intermetallic TiTaCo₄Al₂ in #166, double counting: fixed, kelvin: 600 by PBEsol+DMFT at 600 K with a fixed double counting, paramagnetic -> band gap of the paramagnetic state from DMFT 0.0 eV, effective mass enhancement from dynamical mean-field theory 1.8, coefficient of the T-linear electronic heat capacity per formula unit in DMFT 44.6 mJ/(mol K²), DMFT long-time local moment along one axis in the paramagnetic state, maximum over sites 0.4 Bohr magnetons, largest DMFT instantaneous local moment m_inst along the spin quantisation axis 1.58 Bohr magnetons
chromium iron germanide (CrFeGe₂) in #4, double counting: fixed, kelvin: 600 by PBEsol+DMFT at 600 K with a fixed double counting, paramagnetic -> band gap of the paramagnetic state from DMFT 0.0 eV, effective mass enhancement from dynamical mean-field theory 2.5, coefficient of the T-linear electronic heat capacity per formula unit in DMFT 29.7 mJ/(mol K²), DMFT persistent local moment 1.4 Bohr magnetons, DMFT instantaneous local magnetic moment 2.44 Bohr magnetons
rhodium vanadium oxide (RhV₂O₆) in #136, double counting: following, kelvin: 600 by PBEsol+DMFT at 600 K, paramagnetic -> band gap of the paramagnetic state from DMFT 0.0 eV, effective mass enhancement from dynamical mean-field theory 1.6, coefficient of the T-linear electronic heat capacity per formula unit in DMFT 28.9 mJ/(mol K²), DMFT long-time local moment along one axis in the paramagnetic state, maximum over sites 0.4 Bohr magnetons, largest DMFT instantaneous local moment m_inst along the spin quantisation axis 1.47 Bohr magnetons
intermetallic LuCo₃Be₂ in #191 by PBEsol+DMFT at 600 K with a fixed double counting, paramagnetic -> band gap of the paramagnetic state from DMFT 0.0 eV, effective mass enhancement from dynamical mean-field theory 1.7, coefficient of the T-linear electronic heat capacity per formula unit in DMFT 33.0 mJ/(mol K²), largest DMFT instantaneous local moment m_inst along the spin quantisation axis 1.43 Bohr magnetons, DMFT long-time local moment along one axis in the paramagnetic state, maximum over sites 0.4 Bohr magnetons
intermetallic YFe₄Al₈ in #139, double counting: fixed, kelvin: 600 by PBEsol+DMFT at 600 K with a fixed double counting, paramagnetic -> band gap of the paramagnetic state from DMFT 0.0 eV, effective mass enhancement from dynamical mean-field theory 2.7, coefficient of the T-linear electronic heat capacity per formula unit in DMFT 138.3 mJ/(mol K²), DMFT long-time local moment along one axis in the paramagnetic state, maximum over sites 1.0 Bohr magnetons, largest DMFT instantaneous local moment m_inst along the spin quantisation axis 1.95 Bohr magnetons
intermetallic Co₃Ni₂Pt in #189, double counting: fixed, kelvin: 600 by PBEsol+DMFT at 600 K with a fixed double counting, paramagnetic -> band gap of the paramagnetic state from DMFT 0.0 eV, effective mass enhancement from dynamical mean-field theory 2.5, coefficient of the T-linear electronic heat capacity per formula unit in DMFT 135.2 mJ/(mol K²), DMFT long-time local moment along one axis in the paramagnetic state, maximum over sites 1.1 Bohr magnetons, largest DMFT instantaneous local moment m_inst along the spin quantisation axis 1.73 Bohr magnetons
calcium manganese gold oxide (CaMn₄Au₃O₁₂) in #204, double counting: following, kelvin: 600 by PBEsol+DMFT at 600 K, paramagnetic -> band gap of the paramagnetic state from DMFT 0.0 eV, DMFT long-time local moment along one axis in the paramagnetic state, maximum over sites 3.7 Bohr magnetons, largest DMFT instantaneous local moment m_inst along the spin quantisation axis 3.82 Bohr magnetons
potassium nickel cobalt telluride (KNiCoTe₂) in #119, double counting: fixed, kelvin: 600 by PBEsol+DMFT at 600 K with a fixed double counting, paramagnetic -> band gap of the paramagnetic state from DMFT 0.0 eV, effective mass enhancement from dynamical mean-field theory 2.2, coefficient of the T-linear electronic heat capacity per formula unit in DMFT 29.8 mJ/(mol K²), DMFT long-time local moment along one axis in the paramagnetic state, maximum over sites 1.1 Bohr magnetons, largest DMFT instantaneous local moment m_inst along the spin quantisation axis 1.68 Bohr magnetons
Sr₂NiO₃Cl in #129, u: 12.0, double counting: following, kelvin: 600 by PBEsol+DMFT at 600 K with U = 12 eV, paramagnetic -> band gap of the paramagnetic state from DMFT 0.0 eV, effective mass enhancement from dynamical mean-field theory 3.0, coefficient of the T-linear electronic heat capacity per formula unit in DMFT 36.4 mJ/(mol K²), DMFT long-time local moment along one axis in the paramagnetic state, maximum over sites 1.0 Bohr magnetons, largest DMFT instantaneous local moment m_inst along the spin quantisation axis 1.50 Bohr magnetons
zirconium manganese phosphide (ZrMn₄P₂) in #136, double counting: fixed, kelvin: 600 by PBEsol+DMFT at 600 K with a fixed double counting, paramagnetic -> band gap of the paramagnetic state from DMFT 0.0 eV, effective mass enhancement from dynamical mean-field theory 2.2, coefficient of the T-linear electronic heat capacity per formula unit in DMFT 41.2 mJ/(mol K²), DMFT long-time local moment along one axis in the paramagnetic state, maximum over sites 1.0 Bohr magnetons, largest DMFT instantaneous local moment m_inst along the spin quantisation axis 2.26 Bohr magnetons
RhGeO₄ in #109, double counting: following, kelvin: 600 by PBEsol+DMFT at 600 K, paramagnetic -> band gap of the paramagnetic state from DMFT 0.0 eV, DMFT long-time local moment along one axis in the paramagnetic state, maximum over sites 0.6 Bohr magnetons, largest DMFT instantaneous local moment m_inst along the spin quantisation axis 1.39 Bohr magnetons
lanthanum cobalt hydride (LaCoH₅) in #71, double counting: fixed, kelvin: 600 by PBEsol+DMFT at 600 K with a fixed double counting, paramagnetic -> band gap of the paramagnetic state from DMFT 0.0 eV, effective mass enhancement from dynamical mean-field theory 1.7, coefficient of the T-linear electronic heat capacity per formula unit in DMFT 3.5 mJ/(mol K²), DMFT long-time local moment along one axis in the paramagnetic state, maximum over sites 0.3 Bohr magnetons, largest DMFT instantaneous local moment m_inst along the spin quantisation axis 1.32 Bohr magnetons
Ac2CuNiO6 in Fm-3m, double counting: fixed, kelvin: 600 by PBEsol+DMFT at 600 K with a fixed double counting, paramagnetic -> band gap of the paramagnetic state from DMFT 0.0 eV, effective mass enhancement from dynamical mean-field theory 1.7, coefficient of the T-linear electronic heat capacity per formula unit in DMFT 10.1 mJ/(mol K²), DMFT long-time local moment along one axis in the paramagnetic state, maximum over sites 0.3 Bohr magnetons, largest DMFT instantaneous local moment m_inst along the spin quantisation axis 1.22 Bohr magnetons
Sc2FeH2 in I4/mmm, double counting: fixed, kelvin: 600 by PBEsol+DMFT at 600 K with a fixed double counting, paramagnetic -> band gap of the paramagnetic state from DMFT 0.0 eV, effective mass enhancement from dynamical mean-field theory 2.2, coefficient of the T-linear electronic heat capacity per formula unit in DMFT 28.4 mJ/(mol K²), DMFT long-time local moment along one axis in the paramagnetic state, maximum over sites 1.4 Bohr magnetons, largest DMFT instantaneous local moment m_inst along the spin quantisation axis 2.13 Bohr magnetons
V₃WMn₈Al₂Si₂ in #123, double counting: fixed, kelvin: 600 by PBEsol+DMFT at 600 K with a fixed double counting, paramagnetic -> band gap of the paramagnetic state from DMFT 0.0 eV, effective mass enhancement from dynamical mean-field theory 2.0, coefficient of the T-linear electronic heat capacity per formula unit in DMFT 86.9 mJ/(mol K²), DMFT long-time local moment along one axis in the paramagnetic state, maximum over sites 0.9 Bohr magnetons, largest DMFT instantaneous local moment m_inst along the spin quantisation axis 2.20 Bohr magnetons